DFT results

ZrB in Pmmm by DFT (PBE) => cell volume 107.9 Å³, number of atoms in the cell 8
PbFCl-type CaBrF by r2SCAN meta-GGA => volume of the conventional unit cell (Z = 2) 124.3 Å³
cubic PbTiO$_3$ by DFT (PBE) => cell volume V (5 atoms) 62.56 Å³
S1 Sb3 Y4 in No. 25 by PET-OMAD-S (machine-learned potential) => cell volume 219.9 Å³, number of atoms in the cell 8